Calculated properties

Calculations on Pd$_2$RhMg$_4$ [Cmmm] with DFT-r2SCAN yield a worst-axis resistivity scaling figure of merit ρ$_0$ × λ of 16.2 ×10⁻¹⁶ Ω m².

Calculations on a (101) slab of AlY$_2$Ge$_3$ [Pnma] (outermost layer Y, subsurface Al and Ge) with DFT-r2SCAN yield a direction-averaged surface stress (tensile positive) of 0.1 N/m.

Calculations on Bi$_2$InLiK$_2$ [Ibam] with r²SCAN+rVV10 yield a maximum phonon frequency of 286 1/cm, a mean vibrational frequency of 115 1/cm, an equivalent Debye temperature for the first phonon frequency moment of 221 K, a width of the largest phonon bandgap of 65 1/cm, a zero-point energy of 21.4 meV atom⁻¹ and a c$_v$ at 298 K of 0.234 J/g·K.

Calculations on CuAgO$_2$ [C2/m] with DFT-r2SCAN yield an elastic shear modulus of 18 GPa and an elastic modulus of 49 GPa.

Calculations on MoFe4Au [F-43m] (+1% biaxial strain in the (001) plane) with TM (remark: doubtful) yield a N(E) within ~0.2 eV of E$_F$ of 0.668 states/eV per atom, a DOS spin polarization near E$_F$ of 7.04 % and a maximum site-projected spin moment of 1.891 μB.

Calculations on the random-alloy phase of BaZr$_{0.25}$Bi$_{0.75}$O$_3$ [Pm$\bar{3}$m] with DFT-r2SCAN yield a formation energy per atom of -2.38 eV per atom.

With DFT-r2SCAN, we obtain for Y4Al4O11 [Pm] an upper bound on the polarization switching barrier of 61.1 meV atom⁻¹, an upper bound on the polar well depth of 61.1 meV atom⁻¹ and an E$_{nonpolar}$ − E$_{polar}$ of 61.1 meV atom⁻¹.

With optB88-vdW, we obtain for MoTaV$_6$ [P4/mmm] a calculated band gap of 0.00 eV.

With DFT-r2SCAN, we obtain for CuPdHf$_4$ [Cmmm] (remark: metallic, and in good metals electrons carry most of the heat) a B/G ratio of 2.37, a speed of sound (longitudinal) of 4.05 km s⁻¹, a shear sound velocity of 2.10 km s⁻¹, a mean sound velocity v$_m$ of 2.35 km s⁻¹, a T$_{Debye}$ of 263 K and an amorphous limit of the lattice thermal conductivity of 0.65 W/(m K).

With DFT-r2SCAN, we obtain for CoYB$_2$ [Pnma] a mean vibrational frequency of 385 1/cm, an equivalent Debye temperature for the first phonon frequency moment of 739 K, a width of the largest phonon bandgap of 184 1/cm, a zero-point energy of 71.6 meV atom⁻¹ and a c$_v$ at 298 K of 0.436 J/g·K.

With DFT-r2SCAN, we obtain for Zn$_2$Rh$_4$CoHf [P4/mmm] a Co spin moment magnitude (with SOC) of 2.43 μB and a Rh spin moment magnitude (with SOC) of 0.32 μB.

With DFT-HSE06, we obtain for As on C's site next to Si on C's site in C [Fd-3m] a pairing energy (energy cost of separating the pair) for E$_F$ at the VBM of -1.95 eV, a pairing energy (energy cost of separating the pair) for E$_F$ at midgap of -1.95 eV, a pairing energy (energy cost of separating the pair) for E$_F$ at the CBM of -0.63 eV and a pairing energy (energy cost of separating the pair) for neutral pair from neutral constituents of -1.72 eV.

Calculations on Zn$_3$GeTe$_2$F$_6$ [C2] with DFT-r2SCAN (remark: without LO-TO splitting) yield a top zone-centre optical mode of 640 1/cm.

Calculations on C$_{Al}$–Zr$_{Al}$ in alpha-aluminum oxide [R$\bar{3}$c] with DFT-HSE06 (remark: C_Al–Zr_Al(-2) has rearranged away from the named sites; the host may rearrange around C_Al–Zr_Al(-2)) yield a metastable charge-state transition level (-/2-) referenced to the VBM of 5.37 eV and a metastable charge-state transition level (-/2-) under the CBM of 2.74 eV.

Calculations on InScS$_3$ [Cmc2$_1$] with r²SCAN+rVV10 and r²SCAN yield a most intense Raman peak of 307 1/cm, an integrated intensity of the strongest Raman line as a percentage of the total of 22, a Raman efficiency of the strongest peak of 830 ×10⁻⁹ per cm per sr, a total Raman scattering efficiency of 3800 ×10⁻⁹ per cm per sr and an average electronic contribution to the dielectric constant of 6.19.

With r²SCAN+U, we obtain for Mg30CoCrO32 [P4/mmm] a formation energy per atom of -2.95 eV per atom.

Calculations on Sr4SbAs3H4 [Cm] with SevenNet-0+D3(BJ) (machine-learned potential) (remark: doubtful: it relaxed to a cell whose proportions differ from the given one's by over 8%) yield an incompressibility of 31 GPa.

In the lab, V2O5 (Pmmn) shows an electronic permittivity of 4 and a refractive index of 2.42. With DFT-PBEsol, we obtain for B-V2O5 [C2/c] a lowest ω$_{opt}$(Γ) (< 0 if imaginary) of 112.3 1/cm, a mean clamped-ion dielectric constant of 9.142 and a directionally averaged long-wavelength refractive index of 3.023.

Calculations on C$_8$H$_5$FeNO$_2$S [P2$_1$/m] with r²SCAN+rVV10 yield an electron band mass of 7.80 m0.

Calculations on Pt$_2$CoSc$_3$ [P4/mmm] with DFT-r2SCAN yield a lowest ω$_{opt}$(Γ) (< 0 if imaginary) of 75.31 1/cm.

With DFT-r2SCAN, we obtain for Au$_2$AgCa$_2$ [P4/mbm] a real dielectric function ε$_1$(633 nm) of -14 and an imaginary part of the dielectric constant at a wavelength of 633 nm of 13.

Calculations on the point defect Mg$_{In}$ in InSbO$_4$ (indium antimonate) [P2$_1$/c] with r²SCAN with HSE06 band edges (remark: further charges may be stable) yield an emission FWHM at 300 K for electron capture in charge state 0 of 0.63 eV.

Calculations on Cu$_4$LaSr [Pmmm] with DFT-r2SCAN yield a stiffness matrix element C$_{44}$ of 16.1 GPa, a stiffness matrix element C$_{55}$ of 18.6 GPa and a stiffness matrix element C$_{66}$ of 17.2 GPa.

With DFT-HSE06, we obtain for BiCoSe [P213] a calculated band gap of 0.82 eV.